[r²SCAN+rVV10 with HSE06 band edges] ThCu2P2 (0001) with a SrY2O4 (001) overlayer: band offset VBM(film) − VBM(substrate) = -2.22 eV, band offset CBM(film) − CBM(substrate) = 2.73 eV
[r²SCAN+rVV10 with HSE06 band edges] Ba4Ta2O9 (0001) with an orthorhombic BiVO4 (001) overlayer: band offset VBM(film) − VBM(substrate) = -2.50 eV, band offset CBM(film) − CBM(substrate) = -4.55 eV
[r²SCAN+rVV10 with HSE06 band edges] Cu2ZnSnS4 (001) with an AlP (100) overlayer, fit 2: band offset VBM(film) − VBM(substrate) = -0.381 eV, band offset CBM(film) − CBM(substrate) = 0.554 eV
[r²SCAN+rVV10 with HSE06 band edges] P4mm PbTiO3(210) on P63/mmc LiO(10-10): band offset VBM(film) − VBM(substrate) = 1.03 eV, band offset CBM(film) − CBM(substrate) = -0.47 eV
[r²SCAN+rVV10 with HSE06 band edges] rhombohedral Al2O3 (01-12) with a K3OI (110) overlayer, fit 2: band offset VBM(film) − VBM(substrate) = 5.56 eV, band offset CBM(film) − CBM(substrate) = -0.285 eV
[r²SCAN+rVV10 with HSE06 band edges] ZnGa2O4 (110) with an Ag2SO4 (011) overlayer: band offset VBM(film) − VBM(substrate) = 1.19 eV, band offset CBM(film) − CBM(substrate) = -0.07 eV
[r²SCAN+rVV10 with HSE06 band edges] P-3m1 Rb2PtC2(10-10) on Fm-3m KF(100): band offset VBM(film) − VBM(substrate) = 5.37 eV, band offset CBM(film) − CBM(substrate) = -1.54 eV
[r²SCAN+rVV10 with HSE06 band edges] P4/nmm BaHCl(001) on I-42d CuGaS2(110): band offset VBM(film) − VBM(substrate) = -1.23 eV, band offset CBM(film) − CBM(substrate) = 1.02 eV
[r²SCAN+rVV10] CdSnP2 (100) with a ZnSnAs2 (100) overlayer, fit 2 (remark: not checked against measurements): band offset VBM(film) − VBM(substrate) = 0.41 eV, band offset CBM(film) − CBM(substrate) = -0.14 eV
[r²SCAN+rVV10 with HSE06 band edges] AgInSe2 (101) with an AgAlTe2 (101) overlayer, fit 2 (remark: not checked against measurements): band offset VBM(film) − VBM(substrate) = 0.38 eV, band offset CBM(film) − CBM(substrate) = 1.46 eV
[r²SCAN+rVV10 with HSE06 band edges] Cmc21 Mg2PN3(100) on I-42d CuGaTe2(110): band offset VBM(film) − VBM(substrate) = -0.383 eV, band offset CBM(film) − CBM(substrate) = 3.57 eV
[r²SCAN+rVV10 with HSE06 band edges] Sr2PdO3 (001) with an As2Te3 (001) overlayer: band offset VBM(film) − VBM(substrate) = 0.95 eV, band offset CBM(film) − CBM(substrate) = -0.41 eV
[r²SCAN+rVV10 with HSE06 band edges] Cs2ZrCl6 (111) with an Ag2GeS3 (100) overlayer: band offset VBM(film) − VBM(substrate) = 1.93 eV, band offset CBM(film) − CBM(substrate) = -1.37 eV
[r²SCAN+rVV10 with HSE06 band edges] YInO3 (11-20) with a Bi2S3 (100) overlayer: band offset VBM(film) − VBM(substrate) = 0.86 eV
[HSE06] cubic CdS (110) with a CuInSe2 (110) overlayer: band offset VBM(film) − VBM(substrate) = 1.24 eV; vs lab value: the interface of CdS with CuInSe2: valence band offset = 0.8 eV (CuInSe2's edge is the higher, polycrystal, Cu-poor film surface, chemical bath deposited CdS, S/Se intermixing, photoelectron spectroscopy)
[r²SCAN+rVV10 with HSE06 band edges] Pnma SrCO3(101) on I-42m Zr3GeO8(001): band offset VBM(film) − VBM(substrate) = 0.46 eV, band offset CBM(film) − CBM(substrate) = 1.15 eV
[r²SCAN+rVV10 with HSE06 band edges] I-43d Bi4Si3O12(110) on Pm-3m LaAlO3(110): band offset VBM(film) − VBM(substrate) = 0.02 eV
[HSE06] F-43m CdSe(100) on F-43m InAs(100), fit 3: band offset VBM(film) − VBM(substrate) = -0.58 eV
[r²SCAN+rVV10 with HSE06 band edges] monoclinic Ga2O3 (100) with a Ba2SnO4 (001) overlayer: band offset VBM(film) − VBM(substrate) = 0.92 eV, band offset CBM(film) − CBM(substrate) = 1.18 eV
[r²SCAN+rVV10 with HSE06 band edges] InP (110) with a Dy2O3 (110) overlayer (remark: 4f levels left out): band offset VBM(film) − VBM(substrate) = -1.91 eV, band offset CBM(film) − CBM(substrate) = 2.20 eV
[r²SCAN+rVV10 with HSE06 band edges] Pnma YScO3(110) on I4122 CdAs2(110): band offset VBM(film) − VBM(substrate) = -2.56 eV, band offset CBM(film) − CBM(substrate) = 2.83 eV
[r²SCAN+rVV10 with HSE06 band edges] P42/mnm TiO2(101) on C2/c ZnSiO3(100): band offset VBM(film) − VBM(substrate) = 1.43 eV, band offset CBM(film) − CBM(substrate) = -0.75 eV
[r²SCAN+rVV10 with HSE06 band edges] La2O2Te (102) with an AgAlS2 (110) overlayer: band offset VBM(film) − VBM(substrate) = -1.14 eV, band offset CBM(film) − CBM(substrate) = -0.565 eV
[r²SCAN+rVV10 with HSE06 band edges] cubic ZrO2 (111) with a cubic GaN (110) overlayer: band offset VBM(film) − VBM(substrate) = 1.48 eV, band offset CBM(film) − CBM(substrate) = -0.51 eV; vs lab value: the interface of GaN with ZrO2: valence band offset = 1 eV (GaN's edge is the higher, film, ZrO2 by atomic layer deposition, XPS), conduction band offset = 1.2 eV (ZrO2's edge is the higher, film, ZrO2 by atomic layer deposition, XPS)